Calculated properties

NdSbTe (space group No. 129) by r2SCAN+rVV10 -> mean atomic volume 30 Å3/atom
MgO (space group Fm-3m) by PBE -> bulk modulus 149 GPa [lab value: bulk modulus 160.3 GPa (isothermal)]
AlCrF$_{6}$ (space group No. 225) by PBE -> magnetic moment per atom 0.0 μB/atom
Na$_{3}$MgSbTe (space group No. 160) by r2SCAN+rVV10 -> mean atomic volume 29 Å3/atom